[r²SCAN] Ni3C (trinickel carbide) in P6322: reflectance at 450 nm = 45 %, reflectance at 550 nm = 43 %, reflectance at 633 nm = 46 %, reflectance at 650 nm = 48 %
[r²SCAN] Ag2 P1 Pd6 in Fm-3m: reflectance at 450 nm = 47 %, reflectance at 550 nm = 48 %, reflectance at 633 nm = 60 %, reflectance at 650 nm = 61 %
[r²SCAN] Ta4Cu3 in P6/mmm: reflectance at 450 nm = 59 %, reflectance at 550 nm = 53 %, reflectance at 633 nm = 53 %, reflectance at 650 nm = 54 %
[r²SCAN] Ga2 Pd3 Sr3 in Cmcm: reflectance at 450 nm = 48 %, reflectance at 550 nm = 58 %, reflectance at 633 nm = 61 %, reflectance at 650 nm = 62 %